Calculated properties

Task: estimate the DFT-r2SCAN result for La$_{2}$Au$_{4}$ZnBi intermetallic (P-3m1, trigonal).
Answer: Fermi-level DOS including spin-orbit effects 0.32 per eV per atom

Q: What does DFT-r2SCAN give for C15 HfCo$_{2}$ (Fd-3m, cubic)?
A: The Fermi-level DOS including spin-orbit effects is 0.45 per eV per atom and the cohesive energy with SOC is 5.37 eV per atom.

Task: estimate the DFT-r2SCAN result for Ag$_{4}$Au$_{7}$Ga intermetallic (P-1, triclinic).
Answer: Fermi-level DOS including spin-orbit effects 0.25 per eV per atom

Task: estimate the DFT-r2SCAN result for Ba$_{3}$Au$_{3}$Zn intermetallic (C2/m, monoclinic).
Answer: Fermi-level DOS including spin-orbit effects 0.67 per eV per atom

Task: estimate the DFT-r2SCAN result for Sc$_{4}$PtAg intermetallic (F-43m, cubic).
Answer: Fermi-level DOS including spin-orbit effects 0.92 per eV per atom

Q: What does DFT-r2SCAN give for Sc3AsTe2 (C2/m)?
A: The Fermi-level DOS including spin-orbit effects is 0.58 per eV per atom.

Task: estimate the DFT-r2SCAN result for Ta$_{6}$NbRu$_{5}$ intermetallic (Immm, orthorhombic).
Answer: Fermi-level DOS including spin-orbit effects 0.69 per eV per atom and cohesive energy with SOC 7.21 eV per atom

Task: estimate the r2SCAN+rVV10 result for ordered Ba$_{0.5}$Sr$_{0.5}$Sb$_{2}$ (Pm, monoclinic).
Answer: Fermi-level DOS including spin-orbit effects 0.07 per eV per atom

Q: What does r2SCAN+rVV10 give for TlIrOCl$_{4}$ (C2/m, monoclinic)?
A: The Fermi-level DOS including spin-orbit effects is 0.40 per eV per atom.

Q: What does DFT-r2SCAN give for Pt2AgSn (Fm-3m)?
A: The Fermi-level DOS including spin-orbit effects is 0.39 per eV per atom.

Task: estimate the DFT-r2SCAN result for VCoPt$_{14}$ intermetallic (P4/mmm, tetragonal).
Answer: Fermi-level DOS including spin-orbit effects 1.14 per eV per atom and cohesive energy with SOC 5.25 eV per atom

Q: What does DFT-r2SCAN give for Ta$_{4}$CoAs (tantalum cobalt arsenide) (P4/mcc, tetragonal)?
A: The Fermi-level DOS including spin-orbit effects is 0.39 per eV per atom.

Q: What does DFT-r2SCAN give for Ag4TeSe (C2/c)?
A: The Fermi-level DOS including spin-orbit effects is 0.03 per eV per atom.

Q: What does DFT-r2SCAN give for CrIrSe$_{4}$ (chromium iridium selenide) (P2$_{1}$/c, monoclinic)?
A: The Fermi-level DOS including spin-orbit effects is 0.38 per eV per atom.

Task: estimate the DFT-r2SCAN result for Hf$_{3}$RhC (hafnium rhodium carbide) (Cmcm, orthorhombic).
Answer: Fermi-level DOS including spin-orbit effects 0.89 per eV per atom and cohesive energy with SOC 7.00 eV per atom

Q: What does DFT-r2SCAN give for HfZr$_{2}$IrCu$_{2}$Al$_{3}$ (Amm2, orthorhombic)?
A: The Fermi-level DOS including spin-orbit effects is 0.71 per eV per atom and the cohesive energy with SOC is 5.34 eV per atom.

Q: What does r2SCAN+rVV10 give for Y$_{2}$BiSb (yttrium bismuth antimonide) (R-3m, rhombohedral)?
A: The Fermi-level DOS including spin-orbit effects is 0.14 per eV per atom.

Q: What does DFT-r2SCAN give for Au$_{3}$GeP$_{7}$ (P2$_{1}$/m, monoclinic)?
A: The Fermi-level DOS including spin-orbit effects is 0.07 per eV per atom.

Q: What does DFT-r2SCAN give for RhIrSn$_{4}$ intermetallic (P4/mmm, tetragonal)?
A: The Fermi-level DOS including spin-orbit effects is 0.32 per eV per atom.

Q: What does DFT-r2SCAN give for Ba$_{2}$AgAu intermetallic (Pmc2$_{1}$, orthorhombic)?
A: The Fermi-level DOS including spin-orbit effects is 0.62 per eV per atom.

Q: What does DFT-r2SCAN give for CaGdPt$_{2}$ intermetallic (P4/mmm, tetragonal)?
A: The Fermi-level DOS including spin-orbit effects is 0.40 per eV per atom.

Task: estimate the r2SCAN+rVV10 result for Ta$_{2}$Te$_{3}$ (tantalum telluride) (C2/m, monoclinic).
Answer: Fermi-level DOS including spin-orbit effects 0.35 per eV per atom

Q: What does DFT-r2SCAN give for WPd6Zn (P4/mmm)?
A: The Fermi-level DOS including spin-orbit effects is 0.34 per eV per atom.

Q: What does DFT-r2SCAN give for Sr$_{3}$Au$_{8}$In$_{3}$ intermetallic (C2/m, monoclinic)?
A: The Fermi-level DOS including spin-orbit effects is 0.40 per eV per atom.